{"compound": "Y8As3TeSe4", "space_group": "R-3m", "method": "r2SCAN+rVV10", "states at the Fermi level per eV per atom of its element (Y 4d)": 0.50, "states at the Fermi level per eV per atom of its element (As 4s)": 0.003, "states at the Fermi level per eV per atom of its element (As 4p)": 0.054, "states at the Fermi level per eV per atom of its element (Te 5s)": 0.001, "states at the Fermi level per eV per atom of its element (Te 5p)": 0.075, "states at the Fermi level per eV per atom of its element (Se 4p)": 0.056}